{"formula": "Hf2Zn3Al", "sg": "R-3m", "xc": "r²SCAN", "volume of the unit cell (hexagonal axes, Z = 3) [Å³]": 293.8}